Calculated properties

1. intermetallic Sc₄ZrAl (Cmmm): r2SCAN PDOS(EF) of scandium 3d orbitals per eV per atom of Sc 1.13, PDOS(EF) of zirconium 4d orbitals per eV per atom of Zr 0.92, PDOS(EF) of aluminum 3p orbitals per eV per atom of Al 0.24
2. double perovskite La₂MgGeO₆: r2SCAN percent expansion of the a axis for 1% volume expansion 0.33, % change in c per 1% change in cell volume 0.33
3. Ba2Nb6O15(TeO3)2 (C2/m), electrons: r2SCAN with spin–orbit coupling absolute Seebeck coefficient S(T = 600 K) at doping level N = 1e+18 cm⁻³ -737 uV/K, absolute Seebeck coefficient S(T = 600 K) at doping level N = 1e+19 cm⁻³ -539 uV/K, absolute Seebeck coefficient S(T = 600 K) at doping level N = 1e+20 cm⁻³ -341 uV/K, absolute Seebeck coefficient S(T = 600 K) at doping level N = 1e+21 cm⁻³ -147 uV/K
4. Ni2PdF8 (C2/m): r2SCAN+U C46 -4.6 GPa
5. Sr₂₄Hf₆O₃₅Te (P1): r2SCAN bulk modulus B 84 GPa
6. Na2Li5Sn4 (R-3m): r2SCAN DOS at EF 0.20 per eV per atom
7. intermetallic Cr₃Ni (Pm-3n): r2SCAN volume 11.0 Å³ per atom
8. Al₄SnO₇ (aluminum tin oxide) (Pmn2₁): HSE06 calculated band gap 4.67 eV
9. TaPtGa (F-43m): r2SCAN electron–LO-phonon coupling constant αe 0.141, electron polaron stabilization energy 3.8 meV, electron polaron effective mass 0.23 m_e, Fröhlich electron-phonon coupling parameter for holes 0.232, polaron binding energy Ep (holes) 6.2 meV
10. PdS₂ (palladium sulfide) (Pnnm), (100) in-plane biaxial strain of +2.4%: PBEsol DOS within ~0.2 eV of EF 0.573 states/eV per atom, total energy per atom referenced to zero strain 8.024 meV atom⁻¹, mean in-plane normal stress in the tension-positive convention 3.029 GPa
11. Sr2As2O2Se3 (C2/m): r2SCAN average distance between Se and its 2 nearest neighbours 2.742 Å
12. C₇H₁₀S₂ (Fdd2): HSE06 calculated smallest direct gap 4.85 eV, calculated Eg^SOC 4.74 eV
13. YCu3Rh4O12 (Im-3): r2SCAN+U perceptual lightness L* 68, a* -3, b* coordinate in CIELAB colour space 1, C*ab 3
14. KHPO3F (P21): r2SCAN C11 29.2 GPa, C12 13.8 GPa, C13 14.9 GPa, C22 44.0 GPa, C23 16.9 GPa, C33 48.2 GPa
15. CdSc2O4 (Fd-3m), temperature: 300: r2SCAN phonon thermal conductivity along the c axis at room temperature from r2SCAN Boltzmann transport calculations 13.56 W/(m·K)
16. a-Hf₀.₅₈La₀.₂₈Si₀.₀₈Ba₀.₀₆O₁.₄₄₇N₀.₂₃₆: r2SCAN+rVV10 (remark: a learned potential made the glass; this method failed its lab check; its conductivities tend to be low) vibrational thermal conductivity at 600 K in the Allen–Feldman model 0.798 W/(m·K)